* Ag5Pd5Sn2 (#25), Pmm2 site ordering, fraction of unlike pairs = 58%: vdW-DF3-opt2 (remark: doubtful: it includes the strain energy of another functional's geometry) enthalpy of formation -0.2 eV atom⁻¹